monoclinic C10H10N12O2Zn in P21/c, monoclinic by r2SCAN+rVV10 → volume of the unit cell 679.7 Å³, number of atoms in the cell 70
hexagonal Hf3NiCu2Al3 in P-62m, hexagonal by DFT-r2SCAN → volume of the unit cell (9 atoms) 142.3 Å³
epsilon-TaN in P-62m, hexagonal by SevenNet-l3i5 (machine-learned potential) → unit cell volume (Z = 3) 69.44 Å³
CdZn5S3Se3 in Cm by SevenNet-0 (machine-learned potential) → volume of the conventional unit cell 548.7 Å³, number of atoms in the cell 24
tetragonal ordered Li3P0.5As0.5 in P4/mmm, tetragonal by DFT-PBE → volume of the conventional unit cell (8 atoms) 120.8 Å³
tetragonal SrNi2N2 in I41/amd, tetragonal by DFT-r2SCAN → conventional cell volume (Z = 4) 304.6 Å³, volume per atom 15.23 Å³
rhombohedral Mn3WO6 in R-3, rhombohedral by DFT-r2SCAN → conventional cell volume (hexagonal axes, Z = 6) 702.0 Å³
KCuP in P63/mmc by r2SCAN+rVV10 → volume of the conventional unit cell 133.2 Å³, number of formula units Z 2, volume per atom 22.20 Å³